We ran HSE06 on CuAl2S4 in P-42m and found that its theoretical band gap is 0.00 eV.

When uranium molybdenum oxide (UMo$_2$O$_8$) in Pban, #50 is calculated with HSE06, the theoretical band gap is 1.13 eV.